We ran GGA-PBEsol on MoW3O6 (space group R3) and found that its cell volume per atom is 10.5 A^3/atom.
We ran MS0 on monoclinic Ag5Al6 (space group C2/m) and found that its average DOS within approximately ±0.4 eV of the Fermi level is 0.291 states/eV per atom.
When BaTi6O12 (space group P-1) is calculated with r2SCAN+U, the modulus of rigidity (G) is 34.4 GPa, the elastic modulus (E) is 94.4 GPa, the ν is 0.37, the D_calc is 4.43 g cm⁻³, the bulk modulus −V(∂P/∂V) is 105 GPa and the universal anisotropy index (5G_V/GR + KV/KR − 6) is 16.
We ran r2SCAN with spin–orbit coupling on tetragonal RbMgBi (space group P4/nmm) and found that its r2SCAN gap with SOC is 0.36 eV.